r2SCAN+rVV10 gives KTlCdGeTe₄ (space group I222, No. 23) a field gradient Vzz (K) of -0.84 ×10²¹ V/m², a field gradient's asymmetry (K) of 0.99, a quadrupole coupling size (K) of 1.23 MHz, a highest NQR line (K) of 0.706 MHz, a field gradient Vzz (Tl) of -7.44 ×10²¹ V/m² and a field gradient's asymmetry (Tl) of 0.02.

GW (G₀W₀@r2SCAN) predicts that La₂Fe₂O₃S₂ (space group I4/mmm, No. 139) has a calculated least direct gap of 1.32 eV, a calculated band gap with spin-orbit coupling of 1.31 eV, a quasiparticle weight at valence top of 0.62 and a quasiparticle weight at conduction bottom of 0.66.

r2SCAN+rVV10 gives Sr₃PdBi₃ (space group C2/m, No. 12) a nearest neighbours (Pd–Bi) of 2.78 Å, a nearest neighbours (Bi–Bi) of 3.20 Å, a nearest neighbours (Sr–Bi) of 3.32 Å and a nearest neighbours (Sr–Pd) of 3.37 Å.

r2SCAN gives ordered TlCuSe₀.₅S₁.₅ (space group C2, No. 5) a states at the Fermi level per eV per atom of its element (Tl 6s) of 0.00, a states at the Fermi level per eV per atom of its element (Tl 6p) of 0.001, a states at the Fermi level per eV per atom of its element (Cu 3d) of 0.028, a states at the Fermi level per eV per atom of its element (Se 4p) of 0.020 and a states at the Fermi level per eV per atom of its element (S 3p) of 0.017.

r2SCAN predicts that the (001) surface plane of Ba₂Mn₃As₂O₂ (space group I4/mmm, No. 139) (top layer As, then 2 Mn) has a work function of 5.39 eV.

r2SCAN predicts that BaSn₂O₃ (space group C2/c, No. 15) has an elastic constant (C46) of -1.5 GPa.

PET-OMat-S+D3(BJ) (machine-learned potential) gives Zn₃In₂Se₆ (space group R3, No. 146) an elastic constant C44 of 17.21 GPa, a Poisson's ratio (Hill average) of 0.283, a longitudinal speed of sound in a polycrystal of 3.636 km/s, a transverse speed of sound in a polycrystal of 2.002 km/s and an elastic Debye temperature of 226.3 K.

r2SCAN+rVV10 gives the 119Sn Mössbauer effect in InSnF₃ (space group P2₁/m, No. 11) an isomer shift against CaSnO3 or SnO2 (Sn) of 3.13 mm/s, a quadrupole splitting (Sn) of 2.05 mm/s, a field gradient Vzz (Sn) of -24.7 ×10²¹ V/m² and a field gradient's asymmetry (Sn) of 0.03.

r2SCAN predicts that CaHfF₆ (space group Fm3̄m, No. 225) has a formation energy of -4.14 eV per atom.

r2SCAN shifted to the HSE06 gap predicts that CsAlO₂ (space group Fd3̄m, No. 227) has an onset of direct absorption at 10 per μm of 6.82 eV, a direct absorption at 589 nm of 0.00 per μm and an efficiency of an ideal solar cell 0.5 μm thick by direct absorption of 0.0 %.

r2SCAN+rVV10 gives the (110) surface plane of Ba₃In₂O₆ (space group I4/mmm, No. 139) a surface energy of 1.12 J/m².

HSE06 predicts that ordered Ta₀.₈Nb₀.₂Se₂ (space group R3m, No. 160) has a sizes of the largest moments within atomic spheres (Nb) of 0.60 μB and a sizes of the largest moments within atomic spheres (Ta) of 0.46 μB.

r2SCAN predicts that TiCr2In (space group P4mm) has a density of 6.90 g/cm³, an energy above competing phases of 17 meV/atom, a cohesive energy of 3.63 eV/atom and a states at Fermi level of 0.38 per eV per atom.

r2SCAN+rVV10 with HSE06 band edges predicts that Pd(110) on a NdB₃O₆(101̄) substrate (remark: this method failed a lab check: a barrier's change between two metals on one substrate; 4f levels left out) has an electron barrier of 3.91 eV and a hole barrier of 3.54 eV.

r2SCAN gives Mn₄Rh₅Zn (space group P4/mmm, No. 123) a nearest neighbours (Rh–Zn) of 2.60 Å and a nearest neighbours (Mn–Rh) of 2.61 Å.

r2SCAN predicts that Be₂₆Si₃P₁₆ (space group C222, No. 21) has a density of 2.25 g/cm³ and a cohesive energy of 3.96 eV/atom.

HSE06 gives the (101) surface plane of chalcopyrite AgInS₂ (top layer Ag, then S, from the bulk band edges) a surface ionization energy of 6.26 eV.

r2SCAN predicts that K₂Cu₂ThS₄ (space group C2/m, No. 12) has a rms displacement along one axis at 298 K (K) of 0.135 Å, a rms displacement along one axis at 298 K (Cu) of 0.129 Å, a rms displacement along one axis at 298 K (Th) of 0.084 Å and a rms displacement along one axis at 298 K (S) of 0.100 Å.

r2SCAN+rVV10 predicts that Cs₂SeCl₆ (space group Fm3̄m, No. 225) (temp. 300 K) has a frequency below which heat is carried in 100 nm grains (50%) of 40 cm-1 and a frequency below which heat is carried in 100 nm grains (90%) of 276 cm-1.

HSE06 gives Nb₄AlGeC₂ (space group P6̄m2, No. 187) a bulk modulus of 201 GPa.

r2SCAN+U predicts that LaCrWO₆ (space group P3̄1c, No. 163) has a nearest neighbours (W–O) of 1.92 Å, a nearest neighbours (Cr–O) of 1.98 Å and a nearest neighbours (La–O) of 2.45 Å.

r2SCAN+rVV10 gives C₈H₈OS₂ (space group P1̄, No. 2) a formation energy of -0.10 eV per atom.

a dielectric-dependent hybrid+SOC predicts that the junction between PbHfO₃ and CaTi₀.₂₅Hf₀.₇₅O₃ grown on NdScO₃(001) has a hole barrier from the first layer into the second of 0.969 eV, a calculated first layer's gap of 3.099 eV and a calculated second layer's gap of 4.964 eV.

r2SCAN+rVV10 predicts that Zn₂InAsTe₂ (space group Pmn2₁, No. 31) has a calculated band gap of 1.10 eV.